Simulation summary

carbon diselenide [#62] by r2SCAN+D3(BJ) -> volume of the unit cell 350.7 Å³, number of formula units Z 4
GeInN3Zn [#156] by r2SCAN meta-GGA -> volume of the unit cell (Z = 1) 78.90 Å³
CuPt-ordered As2GaIn by GGA-PBE -> unit cell volume (hexagonal axes) 320.5 Å³, number of formula units Z 3
ZnWO4 [P2/c] by SevenNet-l3i5+D3(BJ) (machine-learned potential) -> unit cell volume (Z = 2) 136.0 Å³
LaNiAl [P-6m2] by GGA-PBEsol -> cell volume (Z = 1) 63.57 Å³, volume per atom 21.19 Å³
PtNiGeSi [Pmn21] by HSE06 hybrid DFT -> unit-cell volume (Z = 2) 113.2 Å³
defect chalcopyrite cadmium thioaluminate by GGA-PBEsol -> conventional cell volume 309.4 Å³, number of formula units Z 2
HLaO [#166] by GGA-PBEsol -> conventional cell volume (hexagonal axes, 18 atoms) 274.3 Å³